Calculations on LaNi$_4$As$_2$ (space group #166) with DFT (r2SCAN) yield an average La Bader charge of 1.50 e, an average Ni Bader charge of -0.02 e and an average As Bader charge of -0.70 e.